[optPBE-vdW] hexagonal Nb2Cu (P63/mmc): cell volume (6 atoms) = 97.85 Å³
[r²SCAN] orthorhombic TiSn3O8 (C222): volume of the unit cell = 316.3 Å³, number of formula units Z = 2, volume per atom = 13.18 Å³
[r²SCAN] Sc3AlO (Pm-3m): unit cell volume = 83.51 Å³, number of atoms in the cell = 5
[rev-vdW-DF2] rhombohedral Sb3AsP12 (R3m): cell volume (hexagonal axes, Z = 3) = 1035 Å³, volume per atom = 21.57 Å³
[BLYP] hcp elemental terbium: cell volume V = 66.92 Å³, number of atoms in the cell = 2
[GGA-PBEsol] tetragonal Ba4Zr3TiO12 (P4/mmm): volume of the conventional unit cell = 282.8 Å³, number of atoms in the cell = 20
[r²SCAN] NdNi2Ge2 (I4/mmm): cell volume V = 166.7 Å³, number of formula units Z = 2
[rVV10] monoclinic Sr2Pb4I5Br7 (Pm): conventional cell volume = 700.2 Å³, number of formula units Z = 1
[r²SCAN] cubic K3MoI6 (Fm-3m): conventional cell volume = 1813 Å³, number of atoms in the cell = 40
[PET-MAD-S 1.6 (machine-learned potential)] monoclinic La2IrPd (P21/m): unit cell volume = 192.7 Å³, number of formula units Z = 2
[r2SCAN+U+rVV10] tetragonal Rb2LiCrF5 (I4/mmm): unit-cell volume = 537.1 Å³, number of atoms in the cell = 36
[rev-vdW-DF2] trigonal WTa2S2Se4 (P3m1): cell volume V = 191.3 Å³, number of formula units Z = 1
[r²SCAN] triclinic Cs2Hg3Zr2S8 (P-1): cell volume V = 454.6 Å³, number of formula units Z = 1, volume per atom = 30.31 Å³
[DFT-LDA] triclinic MgHg3Zn2S2Se4 (P1): unit cell volume (Z = 1) = 292.9 Å³
[r²SCAN] cubic elemental lithium (Im-3m): unit cell volume = 42.20 Å³, number of atoms in the cell = 2
[r²SCAN] Hg4SO4 (P1): cell volume V = 181.6 Å³, number of formula units Z = 1